Compound	Space group	Theory	Distance to the convex hull [meV atom⁻¹]	E_coh [eV per atom]	Total density of states (TDOS) at EF [per eV per atom]	Bare Sommerfeld coefficient [mJ/(mol K²)]	Mass density [g/cm3]	Formation energy E_f calculated with spin–orbit coupling (SOC) [eV per atom]
IrIBr6	#12	r2SCAN+rVV10	105	2.35	0.67	12.56	4.84	-0.126